Computed values

| compound | space group | system | method | magnetic moment per atom [Bohr magnetons per atom] |
|---|---|---|---|---|
| Y2PaMoO8 | Cmmm | - | r2SCAN | 0.00 |
| InAlO$_3$ | P6$_3$/mmc | - | HSEsol | 0.00 |
| NaPdZr$_2$F$_{11}$ | C2/m | - | r2SCAN | 0.00 |
| MnFe$_2$Al$_3$ | Cmmm | under 6 GPa pressure | PBEsol | 0.51 |